| Compound | Space group | Theory | Remark | Result |
|---|---|---|---|---|
| monoclinic WTlOI4 | C2/m | r2SCAN+rVV10 | - | unit cell volume 431.8 Å³; number of atoms in the cell 14 |
| Zr9S | Fddd | r2SCAN | - | unit cell volume (160 atoms) 3549 Å³ |
| tetragonal tin disulfide (SnS2) | I-42d | PET-MAD-S 1.6+D3(BJ) (machine-learned potential) | doubtful: it relaxed to a cell whose proportions differ from the given one's by over 8% | unit cell volume (Z = 4) 322.7 Å³ |
| monoclinic YInNb2O8 | P2 | PBEsol | - | unit cell volume 147.1 Å³; number of formula units Z 1 |
| monoclinic sodium azide | - | r2SCAN | - | unit cell volume 111.9 Å³; number of formula units Z 2; volume per atom 13.99 Å³ |
| trigonal Hf2W7 | P-3m1 | r2SCAN | - | unit cell volume (9 atoms) 150.9 Å³ |
| Pt3ZnAl2 | P4/mmm | r2SCAN | - | unit cell volume (6 atoms) 85.86 Å³ |
| rhombohedral BaSb2B2O7 | R32 | r2SCAN | - | unit cell volume (hexagonal axes) 496.8 Å³; number of atoms in the cell 36 |
| cubic La8BiP6S | Fm-3m | r2SCAN | - | unit cell volume (64 atoms) 1833 Å³ |
| hexagonal CaPt3Al2 | P6/mmm | MACE-MPA-0 (machine-learned potential) | - | unit cell volume (6 atoms) 108.1 Å³ |
| tetragonal CaNiN2 | P4/mmm | r2SCAN | - | unit cell volume (4 atoms) 56.84 Å³ |
| trigonal Nb3CrAl2C2 | P3m1 | HSE06 | - | unit cell volume 107.9 Å³; number of formula units Z 1 |